Calculated properties

Within DFT-r2SCAN, CrIn3S6 (R3) is found to have a bulk modulus of 87 GPa. ordered Si2.5Ge1.5C (Cm) (at a pressure of 6 GPa) was studied in DFT-PBEsol, where its volume equals 15.7 Å³/atom. Within DFT-HSE06, a (110)-oriented GaCd2AgS4 surface (I-42m) (AgGaS2-terminated, with S beneath, from the bulk band edges) is found to have a surface electron affinity of 4.48 eV. The (110) surface of BaSr2Zn (P4mm) (5.7 Å film) was studied in vdW-DF-cx, where its density of states within about 0.2 eV of the Fermi level equals 0.734 states/eV per atom. Bi2Ti2ZrSc (I4mm) was studied in DFT-r2SCAN (remark: without LO-TO splitting), where its highest zone-center phonon equals 266 cm-1. N-type carriers in Al2CO (R-3m) was studied in r²SCAN with spin–orbit coupling, where its Seebeck coefficient at 300 K (doping 1e+18 per cm³) equals -348 μV/K, its Seebeck coefficient at 300 K (doping 1e+19 per cm³) equals -164 μV/K and its Seebeck coefficient at 300 K (doping 1e+20 per cm³) equals -46 μV/K. Within DFT-r2SCAN, Sr3Ir2Zn3 (Cmcm) is found to have an interband ε2 (0.5 eV) of 39, an interband ε2 (0.75 eV) of 33, an interband ε2 (1 eV) of 26, an interband ε2 (1.25 eV) of 25, an interband ε2 (1.5 eV) of 23 and an interband ε2 (2 eV) of 16. Within DD-r²SCANH, InTeO3H (P-1) is found to have a calculated smallest direct gap of 3.714 eV and a median energy of the optical transitions of 8.571 eV. TaRhBa2O6 (P63/mmc) was studied in DFT-r2SCAN, where its electrons per atom (filled shells, Ba 5p) equals 5.9, its band centre from the valence band top (filled shells, Ba 5p) equals -12.06 eV, its electrons per atom (filled shells, Rh 4d) equals 7.3, its band centre from the valence band top (filled shells, Rh 4d) equals -2.56 eV, its electrons per atom (filled shells, Ta 5d) equals 2.4 and its band centre from the valence band top (filled shells, Ta 5d) equals -5.18 eV. Within r²SCAN+rVV10, CuBiSe2 (Pnma) is found to have a mean Bader basin volume (Bi) of 25.9 Å³, a mean Bader basin volume (Cu) of 14.7 Å³ and a mean Bader basin volume (Se) of 28.8 Å³. Ti6GeC4As (P-6m2) was studied in r²SCAN with the coupling to phonons, where its Sommerfeld coefficient γ in r2SCAN, with any correction for spin-orbit coupling equals 12.32 mJ/(mol K²). Within DFT-r2SCAN, CrAs2 (C2/m) is found to have a lattice constant a of 8.841 Å, a lattice constant b of 3.202 Å, a lattice constant c of 7.399 Å, a density of 7.398 g/cm³, a mean distance to the nearest neighbour of 2.462 Å and a β of the conventional cell of 120.1 °.